DFT results

r2SCAN meta-GGA run on Hf3FeRu2 (space group P4/mmm) finished: distance to the convex hull = 21 meV per atom, cohesive energy (E_coh) = 6.68 eV per atom, electronic density of states at the Fermi level N(E_F) = 0.24 per eV per atom, unrenormalized Sommerfeld coefficient γ_0 = 3.36 mJ/(mol K²), D_calc = 13.37 g/cm^3, spin-orbit-corrected formation energy per atom = -0.629 eV per atom
r2SCAN meta-GGA run on GdNi2B2C (space group I4/mmm) finished: distance to the convex hull = 0.0 meV per atom, cohesive energy (E_coh) = 6.08 eV per atom, electronic density of states at the Fermi level N(E_F) = 0.41 per eV per atom, unrenormalized Sommerfeld coefficient γ_0 = 5.82 mJ/(mol K²), D_calc = 7.84 g/cm^3
r2SCAN meta-GGA run on Mg2CuAuBi2 (space group Pm) finished: distance to the convex hull = 45 meV per atom, cohesive energy (E_coh) = 2.80 eV per atom, electronic density of states at the Fermi level N(E_F) = 0.15 per eV per atom, unrenormalized Sommerfeld coefficient γ_0 = 2.16 mJ/(mol K²), D_calc = 8.75 g/cm^3, spin-orbit-corrected formation energy per atom = -0.228 eV per atom
r2SCAN meta-GGA run on rhombohedral CaCuZn2 (space group R3m, #160) finished: distance to the convex hull = 40 meV per atom, cohesive energy (E_coh) = 2.45 eV per atom, electronic density of states at the Fermi level N(E_F) = 0.43 per eV per atom, unrenormalized Sommerfeld coefficient γ_0 = 4.00 mJ/(mol K²), D_calc = 4.95 g/cm^3